Computed values

Q: What does r2SCAN+rVV10 give for monoclinic Cs₂Ca₂NpS₆ (C2/m)?
A: The mean Cs Bader volume is 37.3 Å^3, the mean Ca Bader volume is 13.5 Å^3, the mean Np Bader volume is 17.2 Å^3 and the mean S Bader volume is 33.7 Å^3.

Q: What does r2SCAN+rVV10 give for BaHgI4 (I41/amd)?
A: The mean Ba Bader volume is 28.8 Å^3, the mean Hg Bader volume is 27.9 Å^3 and the mean I Bader volume is 52.7 Å^3.

Q: What does r2SCAN meta-GGA give for cubic V₇Ru (Im3̄m)?
A: The mean V Bader volume is 12.2 Å^3 and the mean Ru Bader volume is 20.2 Å^3.

Task: estimate the r2SCAN+rVV10 result for tetragonal Ra₂NpS₆ (P4₂/nmc).
Answer: mean Ra Bader volume 29.6 Å^3, mean Np Bader volume 18.5 Å^3 and mean S Bader volume 27.5 Å^3

Task: estimate the r2SCAN+rVV10 result for monoclinic Sr₃Cu₂Sb₄ (C2/m).
Answer: mean Sr Bader volume 20.6 Å^3, mean Cu Bader volume 20.2 Å^3 and mean Sb Bader volume 38.4 Å^3

Task: estimate the r2SCAN+rVV10 result for RaCaI4 (P2/c).
Answer: mean Ra Bader volume 33.1 Å^3, mean Ca Bader volume 15.1 Å^3 and mean I Bader volume 54.1 Å^3

Task: estimate the r2SCAN+rVV10 result for monoclinic lead(II) titanate (C2/m).
Answer: mean Pb Bader volume 21.3 Å^3, mean Ti Bader volume 7.0 Å^3 and mean O Bader volume 13.4 Å^3

Q: What does r2SCAN+U give for orthorhombic Ag₂PuO₄ (Cmmm)?
A: The mean Ag Bader volume is 26.2 Å^3, the mean Pu Bader volume is 14.6 Å^3 and the mean O Bader volume is 15.0 Å^3.